DFT results

Bi2Li3NpSe6 in C2/m | r2SCAN | maximum spin moment within an atomic sphere: 3.74 μB